{"compound": "PdPt9Sn2", "space_group": "P4/mmm", "method": "DFT-r2SCAN", "energy above the ground-state hull [meV per atom]": 36, "atomisation energy per atom [eV/atom]": 5.39, "Fermi-level density of states [per eV per atom]": 1.01, "Sommerfeld constant without mass enhancement [mJ/(mol K²)]": 28.6, "ρ_calc [g cm⁻³]": 18.25, "ΔEf with SOC [eV/atom]": -0.220}
{"compound": "NiTaHf2", "space_group": "P4/mmm", "method": "DFT-r2SCAN", "energy above the ground-state hull [meV per atom]": 94, "atomisation energy per atom [eV/atom]": 6.49, "Fermi-level density of states [per eV per atom]": 0.67, "Sommerfeld constant without mass enhancement [mJ/(mol K²)]": 6.32, "ρ_calc [g cm⁻³]": 13.83, "ΔEf with SOC [eV/atom]": -0.167}
{"compound": "Zr5GaS8", "space_group": "C2/m", "method": "DFT-r2SCAN", "energy above the ground-state hull [meV per atom]": 111, "atomisation energy per atom [eV/atom]": 5.53, "Fermi-level density of states [per eV per atom]": 0.55, "Sommerfeld constant without mass enhancement [mJ/(mol K²)]": 18.2, "ρ_calc [g cm⁻³]": 4.22}
{"compound": "Sn4AuPd3Ca2", "space_group": "P-4m2", "method": "DFT-r2SCAN", "energy above the ground-state hull [meV per atom]": 50, "atomisation energy per atom [eV/atom]": 3.94, "Fermi-level density of states [per eV per atom]": 0.40, "Sommerfeld constant without mass enhancement [mJ/(mol K²)]": 9.5, "ρ_calc [g cm⁻³]": 7.83, "ΔEf with SOC [eV/atom]": -0.644}
{"compound": "Mo2Nb2C3", "space_group": "C2/m", "method": "DFT-r2SCAN", "energy above the ground-state hull [meV per atom]": 40, "atomisation energy per atom [eV/atom]": 7.10, "Fermi-level density of states [per eV per atom]": 0.47, "Sommerfeld constant without mass enhancement [mJ/(mol K²)]": 7.77, "ρ_calc [g cm⁻³]": 8.10}
{"compound": "Ti2Au3Al", "space_group": "P2/m", "method": "DFT-r2SCAN", "energy above the ground-state hull [meV per atom]": 76, "atomisation energy per atom [eV/atom]": 4.32, "Fermi-level density of states [per eV per atom]": 0.46, "Sommerfeld constant without mass enhancement [mJ/(mol K²)]": 6.48, "ρ_calc [g cm⁻³]": 11.84, "ΔEf with SOC [eV/atom]": -0.478}
{"compound": "Zr4Hf5Sc2", "space_group": "C2/m", "method": "DFT-r2SCAN", "energy above the ground-state hull [meV per atom]": 102, "atomisation energy per atom [eV/atom]": 5.61, "Fermi-level density of states [per eV per atom]": 1.48, "Sommerfeld constant without mass enhancement [mJ/(mol K²)]": 38.4, "ρ_calc [g cm⁻³]": 8.83, "ΔEf with SOC [eV/atom]": 0.079}
{"compound": "Bi2SnGa2", "space_group": "I4/mmm", "method": "r2SCAN+rVV10", "energy above the ground-state hull [meV per atom]": 176, "atomisation energy per atom [eV/atom]": 2.75, "Fermi-level density of states [per eV per atom]": 0.44, "Sommerfeld constant without mass enhancement [mJ/(mol K²)]": 5.15, "ρ_calc [g cm⁻³]": 8.72, "ΔEf with SOC [eV/atom]": 0.186}
{"compound": "Al2Ca3Ge2", "space_group": "C2/m", "method": "DFT-r2SCAN", "energy above the ground-state hull [meV per atom]": 85, "atomisation energy per atom [eV/atom]": 3.55, "Fermi-level density of states [per eV per atom]": 0.31, "Sommerfeld constant without mass enhancement [mJ/(mol K²)]": 5.11, "ρ_calc [g cm⁻³]": 3.02}
{"compound": "Sr2Ge2Bi", "space_group": "Cmmm", "method": "r2SCAN+rVV10", "energy above the ground-state hull [meV per atom]": 43, "atomisation energy per atom [eV/atom]": 3.63, "Fermi-level density of states [per eV per atom]": 0.39, "Sommerfeld constant without mass enhancement [mJ/(mol K²)]": 4.55, "ρ_calc [g cm⁻³]": 6.17, "ΔEf with SOC [eV/atom]": -0.721}
{"compound": "Sc3IrSi3", "space_group": "Pnma", "method": "DFT-r2SCAN", "energy above the ground-state hull [meV per atom]": 0.0, "atomisation energy per atom [eV/atom]": 5.78, "Fermi-level density of states [per eV per atom]": 0.48, "Sommerfeld constant without mass enhancement [mJ/(mol K²)]": 7.91, "ρ_calc [g cm⁻³]": 5.73, "ΔEf with SOC [eV/atom]": -1.037}
{"compound": "La2Au3As3", "space_group": "P63/mcm", "method": "r2SCAN+rVV10", "energy above the ground-state hull [meV per atom]": 108, "atomisation energy per atom [eV/atom]": 4.46, "Fermi-level density of states [per eV per atom]": 0.05, "Sommerfeld constant without mass enhancement [mJ/(mol K²)]": 0.96, "ρ_calc [g cm⁻³]": 8.90, "ΔEf with SOC [eV/atom]": -0.832}
{"compound": "Mg6Ag5Sn", "space_group": "Immm", "method": "DFT-r2SCAN", "energy above the ground-state hull [meV per atom]": 28, "atomisation energy per atom [eV/atom]": 2.50, "Fermi-level density of states [per eV per atom]": 0.26, "Sommerfeld constant without mass enhancement [mJ/(mol K²)]": 7.2, "ρ_calc [g cm⁻³]": 5.91, "ΔEf with SOC [eV/atom]": -0.183}
{"compound": "InPd7Sb2As2", "space_group": "I4/mmm", "method": "DFT-r2SCAN", "energy above the ground-state hull [meV per atom]": 70, "atomisation energy per atom [eV/atom]": 3.90, "Fermi-level density of states [per eV per atom]": 0.33, "Sommerfeld constant without mass enhancement [mJ/(mol K²)]": 9.4, "ρ_calc [g cm⁻³]": 8.96, "ΔEf with SOC [eV/atom]": -0.397}
{"compound": "MgNiAl9", "space_group": "P63/mmc", "method": "DFT-r2SCAN", "energy above the ground-state hull [meV per atom]": 48, "atomisation energy per atom [eV/atom]": 3.62, "Fermi-level density of states [per eV per atom]": 0.30, "Sommerfeld constant without mass enhancement [mJ/(mol K²)]": 7.8, "ρ_calc [g cm⁻³]": 2.87}
{"compound": "Rh3RuCa2Si4", "space_group": "P-4m2", "method": "DFT-r2SCAN", "energy above the ground-state hull [meV per atom]": 2, "atomisation energy per atom [eV/atom]": 5.53, "Fermi-level density of states [per eV per atom]": 0.33, "Sommerfeld constant without mass enhancement [mJ/(mol K²)]": 7.8, "ρ_calc [g cm⁻³]": 5.99}
{"compound": "Sc5CuSe4", "space_group": "I4/m", "method": "DFT-r2SCAN", "energy above the ground-state hull [meV per atom]": 28, "atomisation energy per atom [eV/atom]": 4.91, "Fermi-level density of states [per eV per atom]": 0.30, "Sommerfeld constant without mass enhancement [mJ/(mol K²)]": 7.1, "ρ_calc [g cm⁻³]": 4.98}
{"compound": "BiYLa", "space_group": "Cmcm", "method": "r2SCAN+rVV10", "energy above the ground-state hull [meV per atom]": 94, "atomisation energy per atom [eV/atom]": 4.48, "Fermi-level density of states [per eV per atom]": 0.58, "Sommerfeld constant without mass enhancement [mJ/(mol K²)]": 4.08, "ρ_calc [g cm⁻³]": 7.75, "ΔEf with SOC [eV/atom]": -0.753}
{"compound": "HfZrNi2Cu2In2", "space_group": "P-4m2", "method": "DFT-r2SCAN", "energy above the ground-state hull [meV per atom]": 9, "atomisation energy per atom [eV/atom]": 4.60, "Fermi-level density of states [per eV per atom]": 0.38, "Sommerfeld constant without mass enhancement [mJ/(mol K²)]": 7.20, "ρ_calc [g cm⁻³]": 9.86, "ΔEf with SOC [eV/atom]": -0.362}
{"compound": "Zn4Mg2Sr", "space_group": "I4/mmm", "method": "DFT-r2SCAN", "energy above the ground-state hull [meV per atom]": 4, "atomisation energy per atom [eV/atom]": 1.78, "Fermi-level density of states [per eV per atom]": 0.23, "Sommerfeld constant without mass enhancement [mJ/(mol K²)]": 3.78, "ρ_calc [g cm⁻³]": 4.75}
{"compound": "TbCd2", "space_group": "P6/mmm", "method": "DFT-r2SCAN", "energy above the ground-state hull [meV per atom]": 0.0, "Fermi-level density of states [per eV per atom]": 0.62, "Sommerfeld constant without mass enhancement [mJ/(mol K²)]": 4.38, "ρ_calc [g cm⁻³]": 8.76, "total moment (4f moments not included) [μB per formula unit]": 0.19}
{"compound": "V3RuS6", "space_group": "P6322", "method": "DFT-r2SCAN", "energy above the ground-state hull [meV per atom]": 118, "atomisation energy per atom [eV/atom]": 4.81, "Fermi-level density of states [per eV per atom]": 0.23, "Sommerfeld constant without mass enhancement [mJ/(mol K²)]": 5.5, "ρ_calc [g cm⁻³]": 4.69}
{"compound": "V2Rh3Ir3", "space_group": "Pm", "method": "DFT-r2SCAN", "energy above the ground-state hull [meV per atom]": 0.0, "atomisation energy per atom [eV/atom]": 6.38, "Fermi-level density of states [per eV per atom]": 0.44, "Sommerfeld constant without mass enhancement [mJ/(mol K²)]": 8.24, "ρ_calc [g cm⁻³]": 15.08, "ΔEf with SOC [eV/atom]": -0.497}
{"compound": "Cu6MgOF11", "space_group": "P1", "method": "DFT-r2SCAN", "energy above the ground-state hull [meV per atom]": 72, "atomisation energy per atom [eV/atom]": 3.90, "Fermi-level density of states [per eV per atom]": 0.29, "Sommerfeld constant without mass enhancement [mJ/(mol K²)]": 12.9, "ρ_calc [g cm⁻³]": 4.68}